Computed values

Q: What does AM05 give for Cr3Si-type triniobium aluminide?
A: The net moment is 0.00 μB/atom.